Calculated properties

According to DFT-PBEsol, gamma-MoNi3 has a conventional cell volume (Z = 2) of 91.44 Å³ and a volume per atom of 11.43 Å³.

At the DFT-r2SCAN level, cubic CaLa3Bi3Te in Pm-3m shows a conventional cell volume (Z = 1) of 287.8 Å³ and a volume per atom of 35.97 Å³.